Calculated properties

With PET-OMAD-S (machine-learned potential), we obtain for half-Heusler HfPtPb (F-43m, cubic) a formation energy of -0.68 eV per atom.
With PBEsol+DMFT, we obtain for the (100) surface of DyFe4Si2 (P42/mnm) (7.0 Å film) a largest lasting moment of a d shell in the paramagnet of 1.636 μB, a largest instantaneous moment of a d shell of 2.267 μB and a mass enhancement of the quasiparticles of 2.705.